DFT results

Ca2Ag6P5 (I4/mmm, #139) by r2SCAN meta-GGA => volume 19.0 Å³/atom